According to HSE06 hybrid DFT, AgGdOSe (P4/nmm) has a unit cell volume of 149.7 Å³ and a number of formula units Z of 2.
At the EAM (force field) level, Pt2NiCo (Pmm2) shows a unit-cell volume of 153.0 Å³ and a number of formula units Z of 3.
According to HISS, Sr2Bi2O2Te3 (C2/m) has a volume of the conventional unit cell (18 atoms) of 510.9 Å³.
According to HSE06 hybrid DFT, WTaMoCo5 (Cm) has a unit cell volume (16 atoms) of 194.1 Å³ and a volume per atom of 12.13 Å³.
At the DFT (PBEsol) level, InAl3Sb4 (Pmm2) shows a volume of the conventional unit cell of 243.2 Å³ and a number of atoms in the cell of 8.
At the r2SCAN+rVV10 level, MgBi2Ba3O9 (P63/mmc) shows a unit cell volume of 453.0 Å³ and a number of atoms in the cell of 30.
According to r2SCAN+D4, ScTeSe2 (Cmcm) has a volume of the unit cell (Z = 4) of 372.5 Å³.
At the BLYP level, InAlSb2 (P3m1) shows a cell volume V of 421.2 Å³ and a number of formula units Z of 3.
At the rev-vdW-DF2 level, Si3H (P-3m1) shows a conventional cell volume (8 atoms) of 145.4 Å³.
According to r2SCAN meta-GGA, CdPt2Mg (P4/mmm) has a conventional cell volume of 64.92 Å³, a number of formula units Z of 1 and a volume per atom of 16.23 Å³.
At the PET-OMAD-S (machine-learned potential) level, Ge8Se3Te5 (Cm) shows a unit cell volume of 787.9 Å³, a number of atoms in the cell of 32 and a volume per atom of 24.62 Å³.
At the PET-MAD-S 1.6 (machine-learned potential) level, ZnSr2N2 (I4/mmm) shows a volume of the conventional unit cell of 189.2 Å³, a number of formula units Z of 2 and a volume per atom of 18.92 Å³.
According to DFT (PBEsol), ZnMn (Pm-3m) has a unit cell volume of 25.31 Å³, a number of atoms in the cell of 2 and a volume per atom of 12.66 Å³.
At the DFT (PBE) level, Ga3As2Bi (I-4m2) shows a unit cell volume of 320.9 Å³ and a number of atoms in the cell of 12.
According to r2SCAN meta-GGA, Ra2CaAmO6 (P21/c) has a conventional cell volume of 332.2 Å³ and a number of formula units Z of 2.
At the r2SCAN meta-GGA level, In5CuSr (P4/mmm) shows a unit-cell volume of 174.2 Å³, a number of atoms in the cell of 7 and a volume per atom of 24.89 Å³.
According to r2SCAN+rVV10, AgTe5 (Cmcm) has a cell volume V of 707.3 Å³, a number of atoms in the cell of 24 and a volume per atom of 29.47 Å³.
At the r2SCAN meta-GGA level, Zn2Pt7Ca3 (R-3m) shows a cell volume V (hexagonal axes) of 653.0 Å³, a number of atoms in the cell of 36 and a volume per atom of 18.14 Å³.
According to r2SCAN meta-GGA, Na5CmO5 (C2/m) has a unit-cell volume of 310.0 Å³, a number of atoms in the cell of 22 and a volume per atom of 14.09 Å³.
According to r2SCAN meta-GGA, In8Se (I4/mmm) has a cell volume V of 476.8 Å³, a number of atoms in the cell of 18 and a volume per atom of 26.49 Å³.
At the r2SCAN meta-GGA level, Ni2CuAl (Fm-3m) shows a conventional cell volume of 180.2 Å³ and a number of atoms in the cell of 16.
According to CHGNet 0.3.0 (machine-learned potential), monoclinic WZnO4 has a conventional cell volume of 138.8 Å³ and a number of atoms in the cell of 12.
At the SCAN+rVV10 level, RhTaBaO6 (P312) shows a conventional cell volume (9 atoms) of 136.4 Å³ and a volume per atom of 15.16 Å³.
At the r2SCAN meta-GGA level, Sr7NiGe (P-6m2) shows a conventional cell volume of 406.7 Å³ and a number of atoms in the cell of 9.
According to SOGGA, NbYO4 (P2/c) has a unit-cell volume of 143.3 Å³ and a number of formula units Z of 2.
According to r2SCAN meta-GGA, GaPSe2S2 (P21/c) has a volume of the unit cell of 635.3 Å³, a number of atoms in the cell of 24 and a volume per atom of 26.47 Å³.
According to r2SCAN meta-GGA, Mn4Ca3Sr3O14 (Cm) has a unit cell volume of 553.0 Å³ and a number of formula units Z of 2.
At the DFT (PBEsol) level, NaCsH2I4 (I422) shows a cell volume of 570.7 Å³, a number of formula units Z of 2 and a volume per atom of 35.67 Å³.
At the r2SCAN meta-GGA level, GaPtRuMn (R3m) shows a unit cell volume (hexagonal axes) of 168.1 Å³, a number of formula units Z of 3 and a volume per atom of 14.01 Å³.
At the DFT (PBE) level, SnIn3Pt2 (R3m) shows a volume of the unit cell (hexagonal axes, Z = 3) of 411.0 Å³.
According to r2SCAN meta-GGA, TaThN3 (Imma) has a cell volume V (Z = 4) of 261.6 Å³ and a volume per atom of 13.08 Å³.
At the DFT-LDA level, LaAg2Al2 (I4/mmm) shows a volume of the unit cell of 203.4 Å³, a number of atoms in the cell of 10 and a volume per atom of 20.34 Å³.